Zn2SiTe4 in I-42m, no. 121 | r²SCAN | compression modulus 33 GPa
Ag2SnSeS2 in Cmc2_1, no. 36, negative charge carriers (e⁻) | HSE06 + spin-orbit coupling | max. power factor/τ (T = 300 K) 1.5 ×10¹⁰ W/(m K² s) | max. power factor/τ (T = 600 K) 4.0 ×10¹⁰ W/(m K² s) | max. power factor/τ (T = 900 K) 7.0 ×10¹⁰ W/(m K² s)
C6H6Se6 in P21/c | HSE06+BSE | lowest direct exciton binding energy 0.784 eV | optical gap (lowest bright exciton) 2.168 eV
Ba2YScO5 in Cmc2_1, no. 36 | r²SCAN | hole effective mass along the c axis 4.6 m₀ | hole eff. mass (a direction) 5.9 m₀ | effective hole mass parallel to b 11 m₀
Ti5ON4 in R-3m, no. 166 | r²SCAN | net magnetic moment μ 0.00 Bohr magnetons per atom
NaZn3F7 in C2/c | r²SCAN | hull distance 63 meV per atom | cohesive energy of the solid 3.67 eV per atom | mass density 4.41 g/cc
FeIr3 in P6_3/mmc, no. 194 | r²SCAN (remark: not the ground state) | density of states N(E) averaged over approximately E_F ± 0.2 eV 0.940 states/eV per atom | spin polarization near the Fermi level 54.34 % | largest atomic spin magnetic moment 3.141 Bohr magnetons
BaNiO2 in Cmcm, no. 63, mobile holes (h⁺) | r2SCAN+U + spin-orbit coupling | max. power factor/τ (T = 300 K) 16 ×10¹⁰ W/(m K² s) | max. power factor/τ (T = 600 K) 32 ×10¹⁰ W/(m K² s) | max. power factor/τ (T = 900 K) 41 ×10¹⁰ W/(m K² s)
Ba4PtGa3 in Pmm2, no. 25 | r²SCAN | resistivity at 300 K with current parallel to a 130 uOhm cm | electrical resistivity along the b axis at 300 K 240 uOhm cm | ρ_c(300 K) 490 uOhm cm
Ac2CrTeO8 in P-1 | r²SCAN | electric field gradient V_zz at Te 12.9 ×10²¹ V/m² | Te quadrupolar asymmetry parameter η_Q 0.85
HoTmO2(CN2) in P3m1, no. 156 | r²SCAN | in-plane electron effective mass m*_ab 0.58 m₀ | electron mass parallel to the c-axis 1.2 m₀
RbTlInNbTe4 in I222, on the lattice of CsTlInNbTe4 | HSE | calculated band gap E_g 1.74 eV
ordered TlIn1.5Ga1.5Te7 in I-4, no. 82, temperature: 600, bands: hse06, doping: 19 | r2SCAN's bands fitted to HSE06's (with spin-orbit coupling) | bandgap of the input band structure (HSE06 with spin-orbit coupling, negative if the bands overlap) 1.27 eV
Sr4Cu(PO4)3 in I-42d | HSE | calculated smallest direct band-gap energy E_g,dir 4.40 eV | calculated band gap with SOC 4.34 eV
Al2TeS2 in I41md, (110) surface, ending in S over Al | r2SCAN+rVV10 | E_surf 0.69 J/m2
RbNa2NbO4 in I-42m, no. 121 | r²SCAN | formation energy per atom -2.39 eV per atom